Calculated properties

* triclinic zinc pyrovanadate (Zn2V2O7) in P-1, no. 2: a learned potential, harmonic, on a structure that the potential relaxed and DFT didn't ratio of the lowest phonon gap's upper edge to its lower (1 if there is no gap) by a learned potential 1.27, zero-point energy by a learned potential 71.5 meV per atom, vibrational entropy at 298 K by a learned potential 216 J/(mol K)
* monoclinic BiGaTi2S6 in P2_1/m, no. 11: r2SCAN energy above hull 64 meV/atom, cohesive energy 4.31 eV/atom, states at Fermi level 0.14 per eV per atom, unenhanced Sommerfeld coefficient 3.4 mJ/(mol K²), density 4.36 g/cm³, formation energy with spin-orbit coupling -1.058 eV/atom
* half-Heusler TaIrSn: r2SCAN lowest optical phonon at the zone centre (negative if imaginary) 159.0 cm⁻¹, mean linear thermal expansion coefficient at 300 K 5.495 10⁻⁶/K, mean Grüneisen parameter at 300 K 1.652, heat capacity at constant pressure at 300 K 71.85 J/(mol K), entropy at 298.15 K 103.26 J/(mol K)
* osbornite (titanium nitride) (TiN): PBEsol+DMFT electronic heat capacity coefficient γ 2.312 mJ/(mol K²) [lab value: Sommerfeld coefficient 3.3 mJ/(mol K²) (B1, low-temperature specific heat)]
* orthorhombic Pt2Cu2Zn7 in Imm2, no. 44: r2SCAN energy above hull 46 meV/atom, cohesive energy 2.98 eV/atom, states at Fermi level 0.27 per eV per atom, unenhanced Sommerfeld coefficient 6.9 mJ/(mol K²), density 10.46 g/cm³, formation energy with spin-orbit coupling -0.286 eV/atom
* monoclinic hexafluoroethane (C2F6) in C2/m, no. 12: a learned potential, harmonic, at constant volume, without any electrons' part, on a structure that the potential relaxed and DFT didn't harmonic heat capacity at 298 K by a learned potential 120.8 J/(mol K)
* monoclinic Cu4ZnAl in C2/m, no. 12: r2SCAN energy above hull 25 meV/atom, cohesive energy 3.59 eV/atom, states at Fermi level 0.26 per eV per atom, unenhanced Sommerfeld coefficient 3.66 mJ/(mol K²), density 7.85 g/cm³
* trigonal TaNbInB in P-3m1, no. 164: PBEsol+DMFT electronic heat capacity coefficient γ 2.408 mJ/(mol K²)
* Heusler YMgZn2: r2SCAN energy above hull 0.0 meV/atom, cohesive energy 2.55 eV/atom, states at Fermi level 0.31 per eV per atom, unenhanced Sommerfeld coefficient 2.96 mJ/(mol K²), density 5.18 g/cm³
* orthorhombic Zr3O2 in Cmc2_1, no. 36: PET-MAD, harmonic, at constant volume, on a structure that the potential relaxed and DFT didn't harmonic heat capacity at 298 K by a learned potential 106.5 J/(mol K)
* orthorhombic SiB2O5 in Pbam, no. 55: r²SCAN, harmonic, at constant volume harmonic heat capacity at 298 K by r2SCAN 100.0 J/(mol K)
* B2 SmRh: r2SCAN states at Fermi level 0.57 per eV per atom, unenhanced Sommerfeld coefficient 2.70 mJ/(mol K²), density 10 g/cm³